First-principles data

Q: What does r2SCAN+rVV10 give for In$_2$Mg$_2$SeS$_4$ [P$\bar{3}$m1, no. 164]?
A: The number of 5s electrons per indium atom in filled states is 0.9, the In 5s-band center vs. VBM (occupied states) is -7.15 eV, the number of 5p electrons per indium atom in filled states is 1.5, the number of 4p electrons per selenium atom in filled states is 5.4, the Se 4p-band center vs. VBM (occupied states) is -1.74 eV and the number of 3p electrons per sulfur atom in filled states is 4.8.

Q: What does r²SCAN give for Hf$_3$Se$_4$ [P6$_3$/m, no. 176]?
A: The reflectance (λ = 450 nm) is 27 %, the reflectance (λ = 550 nm) is 23 %, the reflectance (λ = 633 nm) is 31 % and the reflectance (λ = 650 nm) is 33 %.

Task: estimate the r2SCAN+U result for Cu$_3$Se$_2$O$_6$Cl$_2$ [P$\bar{1}$, no. 2].
Answer: formation energy relative to the convex hull 0.0 meV per atom and D$_{calc}$ 4.19 g cm⁻³

Task: estimate the r²SCAN result for Zn$_2$Rh$_4$VHf [P4/mmm, no. 123].
Answer: magnetization 0.090 T and spin polarization at the Fermi level 53 %